DFT (r2SCAN) gives Sc2TiPd9 [P4/mmm] an interband ε_2 at 3 eV of 24 and an interband ε_2 at 5 eV of 6.8. hybrid DFT (HSE06) predicts that the BaSnS2 (010) surface [P21/c] (terminated by BaS over Sn, from the bulk band edges) has a surface ionization energy of 4.1 eV. DFT (r2SCAN) gives Pm4O5Se [P-3m1] a formation energy per atom of -3.5 eV per atom. DFT (r2SCAN) predicts that HfNb2Pd5Pt4 [I4/mmm] has a CIE 1976 lightness of 78, a redness (a*) of 1, a b* coordinate in CIELAB colour space of -6 and a chroma C* of 6.